{"compound": "In2GaNAs2", "space_group": "P3m1", "method": "GGA-PBEsol", "cell volume V (6 atoms) [Å³]": 131.0}
{"compound": "Li3Sc3SiS8", "space_group": "R-3m", "method": "r²SCAN", "cell volume V (hexagonal axes, 45 atoms) [Å³]": 834.8, "volume per atom [Å³]": 18.55}
{"compound": "Ir3CuAl4", "space_group": "P2/m", "method": "PET-MAD-S 1.6 (machine-learned potential)", "cell volume [Å³]": 109.0, "number of atoms in the cell": 8}
{"compound": "MoLi7", "space_group": "Fm-3m", "method": "PET-OMat-S (machine-learned potential)", "unit cell volume (32 atoms) [Å³]": 575.1, "volume per atom [Å³]": 17.97}